First-principles data

Formula  Space group  Theory  Result
ThRe2Ge2  I4/mmm  r2SCAN  cell volume V 187.1 Å³; number of atoms in the cell 10; volume per atom 18.71 Å³
rhombohedral ordered RbTa$_{0.5}$Nb$_{0.5}$O$_3$  R3m  PBEsol  conventional cell volume (hexagonal axes) 397.4 Å³; number of atoms in the cell 30
AuBO2  C2/c  rVV10  cell volume 214.5 Å³; number of atoms in the cell 16
trigonal NaAgGeF$_6$  P321  HSE06  conventional cell volume 408.8 Å³; number of formula units Z 3
cubic La$_4$Ge$_3$  I$\bar{4}$3d  PBE  conventional cell volume 826.6 Å³; number of atoms in the cell 28
MgAl2O4  P213  r2SCAN  unit cell volume (56 atoms) 524.7 Å³
orthorhombic Cd$_3$Se$_2$Te  Cmc2$_1$  bond-order (force field)  unit cell volume 709.5 Å³; number of atoms in the cell 24; volume per atom 29.56 Å³
NaZnPO4  Imma  r2SCAN  volume of the unit cell 333.5 Å³; number of formula units Z 4; volume per atom 11.91 Å³
AuAl  Pnma  r2SCAN  unit-cell volume 138.1 Å³; number of formula units Z 4; volume per atom 17.26 Å³
alabandite (MnS)  -  PBE  unit cell volume 135.3 Å³; number of formula units Z 4
zinc-blende AlAs  -  PBE  unit cell volume (8 atoms) 188.7 Å³
monoclinic Zr$_2$SnO$_5$  C2/c  HSE06  volume of the conventional unit cell (64 atoms) 867.8 Å³